{"formula": "Hf2CrZn", "sg": "#123", "xc": "r²SCAN", "E_hull [meV/atom]": 91, "E_coh per atom [eV/atom]": 4.48, "density of states at the Fermi level [per eV per atom]": 0.72, "Sommerfeld parameter γ from the bare DOS at EF [mJ/(mol K²)]": 6.80, "volumetric mass density [g/cm^3]": 11.18, "formation enthalpy with spin-orbit coupling [eV/atom]": -0.066}